Computed values

When the Sr-Pd-Cu compound SrPdCu (No. 187) is calculated with r2SCAN (remark: metallic, and in good metals electrons carry most of the heat), the K/G is 2.39, the vl is 3.88 km s⁻¹, the transverse acoustic velocity is 2.01 km s⁻¹, the average elastic wave velocity vm is 2.25 km s⁻¹, the Debye temperature θD is 237 K and the minimal lattice thermal conductivity (k_min) is 0.55 W m-1 K-1.
We ran r2SCAN on Ba2CuF7 (C2/c) and found that its K/G is 2.38, its vl is 3.95 km s⁻¹, its transverse acoustic velocity is 2.05 km s⁻¹, its average elastic wave velocity vm is 2.29 km s⁻¹, its Debye temperature θD is 272 K and its minimal lattice thermal conductivity (k_min) is 0.71 W m-1 K-1.
We ran r2SCAN on K2S2O5 (P21/m) and found that its K/G is 1.99, its vl is 4.04 km s⁻¹, its transverse acoustic velocity is 2.22 km s⁻¹, its average elastic wave velocity vm is 2.47 km s⁻¹, its Debye temperature θD is 283 K and its minimal lattice thermal conductivity (k_min) is 0.70 W m-1 K-1.
We ran r2SCAN on Sr3Ca2P3O12F (No. 1) and found that its K/G is 1.87, its vl is 6.16 km s⁻¹, its transverse acoustic velocity is 3.44 km s⁻¹, its average elastic wave velocity vm is 3.83 km s⁻¹, its Debye temperature θD is 479 K and its minimal lattice thermal conductivity (k_min) is 1.3 W m-1 K-1.